Computed values

Crystal, Symmetry, Method, Unit cell volume [Å³], Number of formula units Z
cubic BaPbTi₂O₆, "Fm-3m, No. 225", PBE, 511.2, 4